r2SCAN gives LaAu3Zn2 (Cmcm, No. 63) a unit-cell volume of 485.5 Å³ and a number of atoms in the cell of 24.
HSE06 predicts that Mg2GeSn (I4/mmm, No. 139) has a unit-cell volume of 170.0 Å³ and a number of formula units Z of 2.
HSE06 predicts that Ba2NbO4 (I4/mmm) has a volume of the conventional unit cell of 223.7 Å³ and a number of atoms in the cell of 14.
rev-vdW-DF2 predicts that ordered SnS0.5Te0.5 (Amm2, No. 38) has a conventional cell volume of 225.2 Å³, a number of atoms in the cell of 8 and a volume per atom of 28.14 Å³.
HSEsol gives Cu2CdGeS3Se (Cm, No. 8) a volume of the unit cell of 321.9 Å³ and a number of atoms in the cell of 16.
optB86b-vdW predicts that HfTe3 (P21/m, No. 11) has a unit cell volume of 229.8 Å³, a number of formula units Z of 2 and a volume per atom of 28.72 Å³.
r2SCAN gives Nb4GaSnC2 (P-6m2) a conventional cell volume of 121.2 Å³, a number of atoms in the cell of 8 and a volume per atom of 15.15 Å³.
HSE06 predicts that InGaAl2BAs5 (Cm, No. 8) has a cell volume of 434.7 Å³ and a number of formula units Z of 2.
HSE06 gives Si2PS4 (I-4) a volume of the conventional unit cell (Z = 8) of 2129 Å³.
PET-OMat-S+D3(BJ) (machine-learned potential) predicts that C10H6Te2 (P-1) has a conventional cell volume of 448.8 Å³ and a number of formula units Z of 2.
HSE06+D3 gives Li2Ca5(CO3)6·2H2O (Pc) a unit cell volume of 805.1 Å³ and a number of formula units Z of 2.
PBEsol gives In2GaAs3 (P3m1, No. 156) a unit cell volume (12 atoms) of 316.6 Å³.
r2SCAN+U gives Cu2Ni2O5 (P-1, No. 2) a cell volume V (Z = 2) of 174.2 Å³.
PBE+U predicts that Ni3TlO4 (I4/m, No. 87) has a unit cell volume (32 atoms) of 426.9 Å³.
Stillinger-Weber (force field) predicts that ordered Cd0.5Zn0.5Se (R3m, No. 160) has a cell volume V (hexagonal axes, 12 atoms) of 300.9 Å³.
r2SCAN gives ordered Ga0.5Al0.5P (P63mc, No. 186) a unit-cell volume (8 atoms) of 163.3 Å³.
MS0 predicts that Ru5Pt2Si2Ge2 (P3m1, No. 156) has a cell volume V of 160.0 Å³ and a number of atoms in the cell of 11.
r2SCAN gives Zr5CrSb2 (I4/mcm) a unit cell volume of 692.8 Å³ and a number of formula units Z of 4.
r2SCAN gives Sc3SiB4 (P-6m2, No. 187) a volume of the unit cell (Z = 1) of 97.44 Å³ and a volume per atom of 12.18 Å³.
r2SCAN predicts that InGa2N3 (Cmc21, No. 36) has a cell volume V of 302.6 Å³ and a number of formula units Z of 4.
vdW-DF-cx predicts that SrAu3Ni2 (P6/mmm, No. 191) has a unit cell volume of 110.4 Å³, a number of formula units Z of 1 and a volume per atom of 18.40 Å³.
PBEsol+SOC predicts that Sr3SnS (Pm-3m) has a unit-cell volume (5 atoms) of 174.2 Å³.
r2SCAN predicts that AcScS3 (Pnma, No. 62) has a cell volume V of 457.6 Å³ and a number of formula units Z of 4.
r2SCAN predicts that LiAl3B2O8 (Pmc21, No. 26) has a volume of the unit cell of 226.8 Å³, a number of formula units Z of 2 and a volume per atom of 8.100 Å³.
PET-OMat-S (machine-learned potential) predicts that Ga3Al2N2Sb2P (Cm, No. 8) has a unit-cell volume (Z = 2) of 381.2 Å³ and a volume per atom of 19.06 Å³.
PBEsol gives MnFe3N (R-3m, No. 166) a cell volume (hexagonal axes) of 157.9 Å³ and a number of formula units Z of 3.
r2SCAN gives CrPt2 (I4/mmm, No. 139) a volume of the unit cell (Z = 2) of 87.24 Å³.
r2SCAN predicts that Mn4Rh2As3 (Amm2, No. 38) has a unit-cell volume of 273.6 Å³ and a number of formula units Z of 2.
MACE-MPA-0 (machine-learned potential) gives Pb3Sn3TeSe5 (Cm, No. 8) a volume of the conventional unit cell of 1429 Å³, a number of atoms in the cell of 48 and a volume per atom of 29.78 Å³.
r2SCAN predicts that U3Si2B4 (Cmmm, No. 65) has a unit-cell volume (Z = 2) of 235.3 Å³ and a volume per atom of 13.07 Å³.
PET-MAD-S 1.6 (machine-learned potential) predicts that Ca4ZnCu5Al2 (Amm2, No. 38) has a unit-cell volume (Z = 2) of 440.6 Å³.
PBEsol predicts that MgZnW2N4 (Imm2, No. 44) has a volume of the conventional unit cell of 310.9 Å³, a number of formula units Z of 4 and a volume per atom of 9.716 Å³.